| compound | symmetry | theory | result |
|---|---|---|---|
| Si$_{12}$TiV$_{4}$Zr | P2 | DFT-PBEsol | unit-cell volume 239.8 Å³; number of formula units Z 1 |
| CrMoN$_{2}$ | Pmn2$_{1}$ | DFT-r2SCAN | cell volume 151.5 Å³; number of formula units Z 4 |